{"formula": "ordered Cu3In0.5Ga0.5", "sg": "P-6m2", "xc": "LDA", "remark": "doubtful: it includes the strain energy of another functional's geometry", "ΔEf [eV atom⁻¹]": -0.02}
{"formula": "defect chalcopyrite CdAl2Te4", "sg": "I-4", "case": "Cd_Al, 2c site (0, 0.5, 0.25)", "xc": "r2SCAN+rVV10 with HSE06 band edges", "remark": "further charges may be stable", "transition level ε(0/-1) measured from the VBM [eV]": 0.45, "transition level ε(0/-1) measured down from the CBM [eV]": 2.12}
{"formula": "CdZnTe2", "sg": "P3m1", "case": "Te vacancy, site 1b at 1/3 2/3 0.85", "xc": "r2SCAN+rVV10 with HSE06 band edges", "remark": "further charges may be stable", "transition level ε(+2/0) measured from the VBM [eV]": 0.21, "transition level ε(+2/0) measured down from the CBM [eV]": 1.48, "transition level ε(0/-2) measured from the VBM [eV]": 1.57, "transition level ε(0/-2) measured down from the CBM [eV]": 0.12}
{"formula": "VWS3Se", "sg": "R3m", "case": "at the lattice parameters of NbWS3Se", "xc": "PBEsol+DMFT", "largest long-lived d-shell local moment in the paramagnetic state [μB]": 0.565, "largest instantaneous d-electron local moment [μB]": 1.858, "ratio of the quasiparticle effective mass to the band mass": 1.545}
{"formula": "ScZn2Al", "sg": "Amm2", "xc": "r²SCAN", "atomic volume [A^3/atom]": 16.4}
{"formula": "SrCu2Zn4", "sg": "I4/mmm", "xc": "r²SCAN", "volume-specific absorption cross-section σ_abs/V of a small sphere in H₂O (400–700 nm) [μm²/μm³]": 17, "volume-specific absorption cross-section σ_abs/V of a small sphere in H₂O (700–1350 nm) [μm²/μm³]": 4.9}
{"formula": "Cu2Cr3HfSe8", "sg": "R-3m", "xc": "r²SCAN", "principal component of the electric field gradient at the copper site [×10²¹ V/m²]": -0.99, "quadrupole asymmetry parameter for copper": 0.00, "Cu quadrupolar coupling magnitude [MHz]": 5.28, "max. NQR freq. (Cu) [MHz]": 2.64, "principal component of the electric field gradient at the chromium site [×10²¹ V/m²]": 1.15, "quadrupole asymmetry parameter for chromium": 0.05}
{"formula": "C11H8O4", "sg": "P-1", "xc": "r2SCAN+rVV10", "K/μ": 2.04, "vl [km/s]": 3.74, "transverse sound velocity [km/s]": 2.04, "Debye velocity [km/s]": 2.27, "characteristic Debye temperature Θ [K]": 320, "κph,min [W/(m K)]": 0.97}
{"formula": "BeZnSiGeAs4", "sg": "P1", "xc": "PBEsol+D3(BJ)", "remark": "doubtful: it includes the strain energy of another functional's geometry", "total energy with respect to the I-4-ordered phase [meV atom⁻¹]": -2.463}
{"formula": "Ag2ZnPbSe4", "sg": "I-42m", "case": "under 3 GPa pressure", "xc": "r²SCAN", "density of states within about 0.2 eV of the Fermi energy [states/eV per atom]": 0.195}
{"formula": "Dy2ZrS5(110)", "sg": "Pnma", "case": "terminated by S over 2 S", "xc": "r²SCAN", "γ_surf [J m-2]": 0.81}
{"formula": "CaMgP2O7 (calcium magnesium diphosphate)", "sg": "P-1", "case": "F_O, 2i site at (0.37, 0.1, 0.66), under the growth conditions most favorable for the defect", "xc": "r2SCAN with HSE06 band edges", "defect formation energy of the +1 charge state for EF at the valence band edge [eV]": -2.55, "defect formation energy of the 0 charge state for EF at the valence band edge [eV]": 2.60, "defect formation energy of the -1 charge state for EF at the valence band edge [eV]": 6.71}